At the optB86b-vdW level, B1 RbH shows a volume of the conventional unit cell (Z = 4) of 210.2 Å³.

At the PBE level, Nd3Te4 (I-43d) shows a unit-cell volume of 871.1 Å³, a number of formula units Z of 4 and a volume per atom of 31.11 Å³.

At the r2SCAN+rVV10 level, TlHf2N (P6_3/mmc, hexagonal) shows a unit cell volume (8 atoms) of 134.2 Å³.

According to PBEsol, Zn6HgS6Se (R3m) has a volume of the conventional unit cell (hexagonal axes) of 858.6 Å³ and a number of atoms in the cell of 42.

At the r2SCAN+rVV10 level, K5I4Br (R-3m, rhombohedral) shows a unit-cell volume (hexagonal axes) of 1238 Å³ and a number of formula units Z of 3.

At the r²SCAN level, Tl4HgCs (P-6m2, hexagonal) shows a volume of the conventional unit cell (Z = 1) of 210.6 Å³ and a volume per atom of 35.10 Å³.

At the MACE-MPA-0+D3(BJ) (machine-learned potential) level, Al2In2P3As (Cm, monoclinic) shows a volume of the conventional unit cell (16 atoms) of 375.0 Å³.

According to PBEsol, Co4GeSi (P-6m2, hexagonal) has a conventional cell volume of 64.25 Å³ and a number of atoms in the cell of 6.

According to PET-OMAD-S (machine-learned potential), In2NP (P3m1) has a unit-cell volume of 80.71 Å³ and a number of formula units Z of 1.

According to r²SCAN, HgBa2Te3 (Pnma, orthorhombic) has a conventional cell volume (Z = 4) of 919.2 Å³ and a volume per atom of 38.30 Å³.

According to r²SCAN, ZnPtZr (P-62m, hexagonal) has a cell volume V (9 atoms) of 156.5 Å³.

At the r²SCAN level, Ba3SiS (Pm-3m, cubic) shows a volume of the conventional unit cell (5 atoms) of 209.3 Å³.

According to MACE-MPA-0+D3(BJ) (machine-learned potential), Cs2SeBr6 (Fm-3m, cubic) has a unit-cell volume of 1260 Å³, a number of atoms in the cell of 36 and a volume per atom of 35.01 Å³.

At the r²SCAN level, InPt2PdBa8 (P2/m, monoclinic) shows a conventional cell volume (12 atoms) of 572.8 Å³.

According to LDA, Al2MgSe4 (I-42m, tetragonal) has a unit cell volume (14 atoms) of 335.9 Å³.

At the r²SCAN level, ThAs2 (P4/nmm) shows a unit cell volume of 145.4 Å³ and a number of atoms in the cell of 6.

At the PET-OMAD-S (machine-learned potential) level, BaMg2Ag4Zn (R-3m) shows a cell volume (hexagonal axes) of 523.2 Å³ and a number of atoms in the cell of 24.

According to SevenNet-l3i5 (machine-learned potential), LaTeSe2O (P4/nmm, tetragonal) has a unit-cell volume of 242.9 Å³ and a number of formula units Z of 2.

At the MACE-MPA-0 (machine-learned potential) level, Pb3Si2C (I-4m2, tetragonal) shows a unit cell volume of 309.8 Å³, a number of formula units Z of 2 and a volume per atom of 25.82 Å³.

At the r2SCAN+rVV10 level, W4S2Te3Se3 (Pm, monoclinic) shows a unit cell volume of 261.1 Å³ and a number of formula units Z of 1.

At the r²SCAN level, Au5Ho3Sb4 (P-43m, cubic) shows a unit cell volume (Z = 1) of 297.8 Å³ and a volume per atom of 24.82 Å³.

At the LDA level, TlCsF3 (Fm-3m, cubic) shows a cell volume (Z = 8) of 810.9 Å³.

At the r²SCAN level, Zr8In (I4/mmm) shows a unit cell volume (Z = 2) of 414.0 Å³.

According to SevenNet-l3i5 (machine-learned potential), NiCoO2 (R-3m, rhombohedral) (remark: doubtful: it relaxed to a cell whose proportions differ from the given one's by over 8%) has a cell volume (hexagonal axes, 12 atoms) of 117.6 Å³.

According to PET-OMat-S (machine-learned potential), NbHf2Mg2 (I4/mmm, tetragonal) (remark: doubtful: it relaxed to a cell whose proportions differ from the given one's by over 8%) has a unit-cell volume of 217.7 Å³ and a number of atoms in the cell of 10.

According to MACE-MPA-0 (machine-learned potential), PbGe3O8 (R-3, rhombohedral) has a cell volume (hexagonal axes) of 362.3 Å³ and a number of formula units Z of 3.

At the AM05 level, NbVCO (P3m1, trigonal) shows a cell volume (4 atoms) of 39.34 Å³.

At the r2SCAN+rVV10 level, Sc(ClO4)2(OH)·H2O (P2_1/c, monoclinic) shows a unit-cell volume of 733.4 Å³ and a number of formula units Z of 4.

At the rev-vdW-DF2 level, vacancy-ordered double perovskite SnRb2Cl6 (Fm-3m, cubic) shows a unit cell volume of 1035 Å³, a number of atoms in the cell of 36 and a volume per atom of 28.74 Å³.

According to r2SCAN+rVV10, ErCsS2 (P6_3/mmc, hexagonal) has a conventional cell volume (Z = 2) of 223.0 Å³.

According to PBE, M'-type TaYO4 has a unit cell volume (12 atoms) of 150.1 Å³.

According to r2SCAN+rVV10, Ti2Cs6S9 (Pm, monoclinic) has a unit cell volume of 545.9 Å³ and a number of formula units Z of 1.